orthorhombic Ca3IrSi3 (Cmcm) / r2SCAN / volume of the unit cell: 583.0 Å³ / number of formula units Z: 4